Task: estimate the r2SCAN result for ZnV₄C₂As in P6̄m2, hexagonal.
Answer: unscreened free-carrier plasma energy ħω_p 2.54 eV, smallest principal Drude plasma energy ħω_p 2.43 eV, position of the lowest plasmon resonance 18.66 eV, negative of the ratio of the real to the imaginary part of the permittivity at 633 nm 0.02, solar-weighted absorptance of an optically thick sample 43 % and T_lum (film thickness 10 nm) 22 %

Task: estimate the r2SCAN result for SnIr₅Mg₂Si₂ in P4/mbm, tetragonal.
Answer: unscreened free-carrier plasma energy ħω_p 4.31 eV, smallest principal Drude plasma energy ħω_p 2.93 eV, position of the lowest plasmon resonance 19.96 eV, negative of the ratio of the real to the imaginary part of the permittivity at 633 nm 0.27 and solar-weighted absorptance of an optically thick sample 41 %

Q: What does r2SCAN give for Cu₄Pd₂La₃ in C2/m, monoclinic?
A: The unscreened free-carrier plasma energy ħω_p is 4.10 eV, the smallest principal Drude plasma energy ħω_p is 3.49 eV, the position of the lowest plasmon resonance is 11.11 eV, the negative of the ratio of the real to the imaginary part of the permittivity at 633 nm is 0.14, the solar-weighted absorptance of an optically thick sample is 41 % and the T_lum (film thickness 10 nm) is 34 %.

Q: What does r2SCAN give for LaYS2 in R3m?
A: The unscreened free-carrier plasma energy ħω_p is 2.25 eV, the smallest principal Drude plasma energy ħω_p is 1.72 eV, the position of the lowest plasmon resonance is 14.54 eV, the threshold photon energy ħω_ib for interband absorption is 0.35 eV, the negative of the ratio of the real to the imaginary part of the permittivity at 633 nm is 1.0 and the solar-weighted absorptance of an optically thick sample is 47 %.

Task: estimate the r2SCAN result for NiHoGe in Pnma, orthorhombic.
Answer: unscreened free-carrier plasma energy ħω_p 3.63 eV, smallest principal Drude plasma energy ħω_p 3.21 eV, position of the lowest plasmon resonance 16.18 eV, solar-weighted absorptance of an optically thick sample 51 %, T_lum (film thickness 10 nm) 33 % and hyperbolic spectral bandwidth Δ(ħω) 0.00 eV

Q: What does r2SCAN+rVV10 give for Ba3Ag4Bi4 in Immm?
A: The unscreened free-carrier plasma energy ħω_p is 2.07 eV, the smallest principal Drude plasma energy ħω_p is 0.68 eV, the position of the lowest plasmon resonance is 10.39 eV, the solar-weighted absorptance of an optically thick sample is 55 %, the T_lum (film thickness 10 nm) is 20 % and the hyperbolic spectral bandwidth Δ(ħω) is 0.21 eV.

Task: estimate the r2SCAN result for CaLaAuSi3 in Fmmm.
Answer: unscreened free-carrier plasma energy ħω_p 3.03 eV, smallest principal Drude plasma energy ħω_p 2.62 eV, position of the lowest plasmon resonance 13.65 eV, solar-weighted absorptance of an optically thick sample 55 %, T_lum (film thickness 10 nm) 24 % and hyperbolic spectral bandwidth Δ(ħω) 0.00 eV

Task: estimate the r2SCAN result for Pt₃Ti₂Si₄ in Cmce, orthorhombic.
Answer: unscreened free-carrier plasma energy ħω_p 2.50 eV, smallest principal Drude plasma energy ħω_p 1.93 eV, position of the lowest plasmon resonance 20.48 eV, solar-weighted absorptance of an optically thick sample 48 %, T_lum (film thickness 10 nm) 23 % and hyperbolic spectral bandwidth Δ(ħω) 0.00 eV

Q: What does r2SCAN give for Sn₄Y₃ in Cmcm, orthorhombic?
A: The unscreened free-carrier plasma energy ħω_p is 2.90 eV, the smallest principal Drude plasma energy ħω_p is 2.48 eV, the position of the lowest plasmon resonance is 13.75 eV, the solar-weighted absorptance of an optically thick sample is 46 %, the T_lum (film thickness 10 nm) is 25 % and the hyperbolic spectral bandwidth Δ(ħω) is 0.00 eV.

Q: What does r2SCAN give for Au₅Ag in Cm, monoclinic?
A: The unscreened free-carrier plasma energy ħω_p is 8.31 eV, the smallest principal Drude plasma energy ħω_p is 7.91 eV, the position of the lowest plasmon resonance is 21.92 eV, the negative of the ratio of the real to the imaginary part of the permittivity at 633 nm is 3.8, the solar-weighted absorptance of an optically thick sample is 20 % and the T_lum (film thickness 10 nm) is 54 %.

Task: estimate the r2SCAN result for In₅Pd₆Y in Cmmm, orthorhombic.
Answer: unscreened free-carrier plasma energy ħω_p 5.19 eV, smallest principal Drude plasma energy ħω_p 4.57 eV, position of the lowest plasmon resonance 11.86 eV, negative of the ratio of the real to the imaginary part of the permittivity at 633 nm 0.36, solar-weighted absorptance of an optically thick sample 36 % and T_lum (film thickness 10 nm) 32 %

Q: What does r2SCAN give for CuIr₂Y₂ in Immm, orthorhombic?
A: The unscreened free-carrier plasma energy ħω_p is 3.96 eV, the smallest principal Drude plasma energy ħω_p is 3.77 eV, the position of the lowest plasmon resonance is 13.15 eV, the solar-weighted absorptance of an optically thick sample is 46 %, the T_lum (film thickness 10 nm) is 29 % and the hyperbolic spectral bandwidth Δ(ħω) is 0.00 eV.

Task: estimate the r2SCAN result for CaIrAs in I41md.
Answer: unscreened free-carrier plasma energy ħω_p 2.97 eV, smallest principal Drude plasma energy ħω_p 2.74 eV, position of the lowest plasmon resonance 14.97 eV, negative of the ratio of the real to the imaginary part of the permittivity at 633 nm 0.01, solar-weighted absorptance of an optically thick sample 47 % and T_lum (film thickness 10 nm) 31 %

Q: What does r2SCAN give for GaPtLi₂ in F4̄3m, cubic?
A: The unscreened free-carrier plasma energy ħω_p is 7.56 eV, the negative of the ratio of the real to the imaginary part of the permittivity at 633 nm is 2.7, the solar-weighted absorptance of an optically thick sample is 21 %, the T_lum (film thickness 10 nm) is 45 % and the mean imaginary part of the interband dielectric function from 800 to 2500 nm is 24.

Q: What does r2SCAN give for HoOsB4 in Pbam?
A: The unscreened free-carrier plasma energy ħω_p is 3.00 eV, the smallest principal Drude plasma energy ħω_p is 2.69 eV, the position of the lowest plasmon resonance is 21.79 eV, the solar-weighted absorptance of an optically thick sample is 55 %, the T_lum (film thickness 10 nm) is 34 % and the hyperbolic spectral bandwidth Δ(ħω) is 0.00 eV.

Task: estimate the r2SCAN result for CaCu6Ge2 in P4/mmm.
Answer: unscreened free-carrier plasma energy ħω_p 5.71 eV, smallest principal Drude plasma energy ħω_p 5.13 eV, position of the lowest plasmon resonance 14.64 eV, negative of the ratio of the real to the imaginary part of the permittivity at 633 nm 0.51, solar-weighted absorptance of an optically thick sample 34 % and T_lum (film thickness 10 nm) 32 %

Q: What does r2SCAN give for Ru₂ZrHf₃ in P4/mmm, tetragonal?
A: The unscreened free-carrier plasma energy ħω_p is 4.09 eV, the smallest principal Drude plasma energy ħω_p is 3.35 eV, the position of the lowest plasmon resonance is 13.57 eV, the solar-weighted absorptance of an optically thick sample is 43 %, the T_lum (film thickness 10 nm) is 21 % and the hyperbolic spectral bandwidth Δ(ħω) is 0.00 eV.

Task: estimate the r2SCAN result for SnCuAs₂ in I4̄2d, tetragonal.
Answer: unscreened free-carrier plasma energy ħω_p 4.20 eV, smallest principal Drude plasma energy ħω_p 4.14 eV, position of the lowest plasmon resonance 15.48 eV, solar-weighted absorptance of an optically thick sample 54 %, T_lum (film thickness 10 nm) 51 % and hyperbolic spectral bandwidth Δ(ħω) 0.00 eV

Task: estimate the r2SCAN result for MgCo2Al in P4/mmm.
Answer: unscreened free-carrier plasma energy ħω_p 3.70 eV, smallest principal Drude plasma energy ħω_p 3.43 eV, position of the lowest plasmon resonance 16.49 eV, negative of the ratio of the real to the imaginary part of the permittivity at 633 nm 0.09, solar-weighted absorptance of an optically thick sample 44 % and T_lum (film thickness 10 nm) 23 %

Task: estimate the r2SCAN result for InRu₅Sc₆ in Immm, orthorhombic.
Answer: unscreened free-carrier plasma energy ħω_p 4.10 eV, smallest principal Drude plasma energy ħω_p 3.76 eV, position of the lowest plasmon resonance 11.56 eV, negative of the ratio of the real to the imaginary part of the permittivity at 633 nm 0.07, solar-weighted absorptance of an optically thick sample 42 % and T_lum (film thickness 10 nm) 33 %

Q: What does r2SCAN give for BaLaPt10 in Pmmm?
A: The unscreened free-carrier plasma energy ħω_p is 4.66 eV, the smallest principal Drude plasma energy ħω_p is 4.04 eV, the negative of the ratio of the real to the imaginary part of the permittivity at 633 nm is 0.22, the solar-weighted absorptance of an optically thick sample is 35 %, the T_lum (film thickness 10 nm) is 19 % and the hyperbolic spectral bandwidth Δ(ħω) is 0.00 eV.

Q: What does r2SCAN give for IrV₂C in P6₃/mmc, hexagonal?
A: The unscreened free-carrier plasma energy ħω_p is 4.81 eV, the smallest principal Drude plasma energy ħω_p is 3.93 eV, the position of the lowest plasmon resonance is 12.38 eV, the negative of the ratio of the real to the imaginary part of the permittivity at 633 nm is 0.12, the solar-weighted absorptance of an optically thick sample is 34 % and the T_lum (film thickness 10 nm) is 11 %.

Task: estimate the r2SCAN result for PdBaGe₂ in Cmcm, orthorhombic.
Answer: unscreened free-carrier plasma energy ħω_p 4.33 eV, smallest principal Drude plasma energy ħω_p 2.42 eV, position of the lowest plasmon resonance 11.90 eV, negative of the ratio of the real to the imaginary part of the permittivity at 633 nm 0.15, solar-weighted absorptance of an optically thick sample 46 % and T_lum (film thickness 10 nm) 40 %

Task: estimate the r2SCAN result for HfAu5 in C2/m.
Answer: unscreened free-carrier plasma energy ħω_p 5.16 eV, smallest principal Drude plasma energy ħω_p 4.65 eV, position of the lowest plasmon resonance 11.02 eV, solar-weighted absorptance of an optically thick sample 43 %, T_lum (film thickness 10 nm) 30 % and hyperbolic spectral bandwidth Δ(ħω) 0.00 eV

Q: What does r2SCAN give for IrLuRa₂O₆ in Fm3̄m, cubic?
A: The unscreened free-carrier plasma energy ħω_p is 1.59 eV, the position of the lowest plasmon resonance is 0.93 eV, the photon-energy span of the clear window above the plasmon is 0.94 eV, the solar-weighted absorptance of an optically thick sample is 78 %, the T_lum (film thickness 10 nm) is 71 % and the mean imaginary part of the interband dielectric function from 800 to 2500 nm is 0.36.

Task: estimate the r2SCAN result for Y2ZrNiCu2Al3 in Amm2.
Answer: unscreened free-carrier plasma energy ħω_p 3.33 eV, smallest principal Drude plasma energy ħω_p 2.80 eV, position of the lowest plasmon resonance 14.83 eV, solar-weighted absorptance of an optically thick sample 44 %, T_lum (film thickness 10 nm) 25 % and hyperbolic spectral bandwidth Δ(ħω) 0.00 eV

Q: What does r2SCAN give for Ru₅Ta in Cmmm, orthorhombic?
A: The unscreened free-carrier plasma energy ħω_p is 5.89 eV, the smallest principal Drude plasma energy ħω_p is 5.03 eV, the position of the lowest plasmon resonance is 10.36 eV, the negative of the ratio of the real to the imaginary part of the permittivity at 633 nm is 0.15, the solar-weighted absorptance of an optically thick sample is 29 % and the T_lum (film thickness 10 nm) is 10 %.

Q: What does r2SCAN give for Y5NiZn4 in P4/mmm?
A: The unscreened free-carrier plasma energy ħω_p is 3.78 eV, the smallest principal Drude plasma energy ħω_p is 3.24 eV, the position of the lowest plasmon resonance is 12.75 eV, the solar-weighted absorptance of an optically thick sample is 46 %, the T_lum (film thickness 10 nm) is 31 % and the hyperbolic spectral bandwidth Δ(ħω) is 0.00 eV.

Task: estimate the r2SCAN result for SnAl₄Au₃Ba₂ in P4̄m2, tetragonal.
Answer: unscreened free-carrier plasma energy ħω_p 4.16 eV, smallest principal Drude plasma energy ħω_p 2.80 eV, position of the lowest plasmon resonance 11.61 eV, negative of the ratio of the real to the imaginary part of the permittivity at 633 nm 0.32, solar-weighted absorptance of an optically thick sample 39 % and T_lum (film thickness 10 nm) 29 %

Task: estimate the r2SCAN result for Ga₂Au₂Mg₂Ca in R3̄m, rhombohedral.
Answer: unscreened free-carrier plasma energy ħω_p 5.74 eV, smallest principal Drude plasma energy ħω_p 5.01 eV, position of the lowest plasmon resonance 12.51 eV, negative of the ratio of the real to the imaginary part of the permittivity at 633 nm 1.2, solar-weighted absorptance of an optically thick sample 34 % and T_lum (film thickness 10 nm) 50 %

Task: estimate the r2SCAN result for Ca2IrSi2 in C2/m.
Answer: unscreened free-carrier plasma energy ħω_p 2.92 eV, smallest principal Drude plasma energy ħω_p 1.95 eV, position of the lowest plasmon resonance 15.70 eV, solar-weighted absorptance of an optically thick sample 55 %, T_lum (film thickness 10 nm) 31 % and hyperbolic spectral bandwidth Δ(ħω) 0.00 eV

Q: What does r2SCAN give for AuPt₄Se₈ in F4̄3m, cubic?
A: The unscreened free-carrier plasma energy ħω_p is 2.39 eV, the position of the lowest plasmon resonance is 4.38 eV, the photon-energy span of the clear window above the plasmon is 0.00 eV, the solar-weighted absorptance of an optically thick sample is 58 %, the T_lum (film thickness 10 nm) is 28 % and the mean imaginary part of the interband dielectric function from 800 to 2500 nm is 7.5.